compound	space group	functional	Sommerfeld coefficient γ in r2SCAN [mJ/(mol K²)]
TiIrSi	Pnma, orthorhombic	r2SCAN with the coupling to phonons	10.50